DFT results

Calculations on CsMnPO3F3 (space group C2221) with hybrid DFT (HSE06) yield a calculated lowest direct bandgap of 3.17 eV. Calculations on C12H38CuN16O12 (space group No. 2) with hybrid DFT (HSE06) yield a calculated lowest direct bandgap of 3.39 eV.